Computed values

- LaYO3 [Imma]: DFT (r2SCAN) volume 15.5 Å³/atom
- Se2S [C2], at 300 K: r2SCAN+rVV10 median speed (heat carriers along the best direction) 1.8 km/s, median lifetime (heat carriers along the best direction) 5.0 ps
- LiScAuAl [No. 216]: HSE12s lowest optical phonon at the zone centre (negative if imaginary) 175.2 cm⁻¹
- MnPd5S [P4/mmm]: DFT (r2SCAN) (remark: metallic, and in good metals electrons carry most of the heat) bulk over shear modulus 3.14, longitudinal sound speed 4.80 km/s, transverse sound speed 2.27 km/s, mean sound speed 2.55 km/s, Debye temperature 307 K, minimum lattice thermal conductivity 0.85 W/(m K)
- Be$_{2}$ZnSe$_{3}$(010) surface [No. 9], 11.3 Å film: HSEsol surface ionization energy 6.42 eV
- berthierite (FeSb$_{2}$S$_{4}$): hybrid DFT (HSE06) theoretical least direct gap 1.82 eV, theoretical band gap with spin-orbit coupling 1.74 eV
- Pb(SeO$_{3}$)$_{2}$ [No. 14]: hybrid DFT (HSE06) theoretical least direct gap 3.01 eV, theoretical band gap with spin-orbit coupling 2.71 eV, theoretical least direct gap with spin-orbit coupling 3.04 eV
- LaYS$_{3}$ (lanthanum yttrium sulfide) [No. 62], at 300 K: DFT (r2SCAN) median speed (heat carriers along the best direction) 2.3 km/s, median lifetime (heat carriers along the best direction) 5.3 ps
- La3Rh7Sb4 [C2/m]: DFT (r2SCAN) states at the Fermi level per eV per atom of its element (La 5d) 0.38, states at the Fermi level per eV per atom of its element (La 4f) 0.065, states at the Fermi level per eV per atom of its element (Rh 4d) 0.54, states at the Fermi level per eV per atom of its element (Sb 5s) 0.024, states at the Fermi level per eV per atom of its element (Sb 5p) 0.37
- SrSiF$_{6}$ (strontium silicofluoride) [No. 148]: DFT (r2SCAN) bulk over shear modulus 1.21, longitudinal sound speed 2.96 km/s, transverse sound speed 1.86 km/s, mean sound speed 2.04 km/s, Debye temperature 254 K, minimum lattice thermal conductivity 0.65 W/(m K)
- La$_{4}$O [No. 221], -1.6% biaxial strain in the (110) plane: DFT-PBEsol lowest optical phonon at the zone centre (negative if imaginary) 76.54 cm⁻¹
- TiRhZn$_{4}$ [No. 216]: DFT (r2SCAN) net moment 0.17 μB/atom
- TiAl$_{2}$ [No. 12], $\mathrm{Pb_{Ti}}$, 1 in 18: HSE03 density of states within about 0.4 eV of the Fermi level 0.390 states/eV per atom
- Cs$_{2}$U$_{3}$MoO$_{12}$ [No. 166]: r2SCAN+U theoretical band gap 0.85 eV
- C2/m TaAs$_{2}$(100)/F$\bar{4}$3m InAs(110) interface: r2SCAN+rVV10 shortest distance across 2.42 Å, interface dipole 0.479 eV
- Gd$_{2}$(SO$_{4}$)$_{3}$ [No. 167]: hybrid DFT (HSE06) theoretical band gap 7.62 eV